Al$_{7}$Zn$_{2}$Ti$_{2}$ (C2/m, monoclinic) by r²SCAN => Drude plasma frequency 4.23 eV, rms Fermi velocity ⟨v_F²⟩^(1/2) 5.78 ×10⁵ m/s, ρ$_{0λ}$ product 17.5 ×10⁻¹⁶ Ω m², smallest principal plasma frequency 2.99 eV, largest principal plasma frequency 4.81 eV, product of resistivity and electron mean free path along the most favourable axis 12.8 ×10⁻¹⁶ Ω m²
Cu$_{2}$Pd$_{3}$Y$_{3}$ (Cmcm, orthorhombic) by r²SCAN => Drude plasma frequency 3.11 eV, rms Fermi velocity ⟨v_F²⟩^(1/2) 3.68 ×10⁵ m/s, ρ$_{0λ}$ product 20.6 ×10⁻¹⁶ Ω m², smallest principal plasma frequency 2.53 eV, largest principal plasma frequency 3.78 eV, product of resistivity and electron mean free path along the most favourable axis 14.4 ×10⁻¹⁶ Ω m²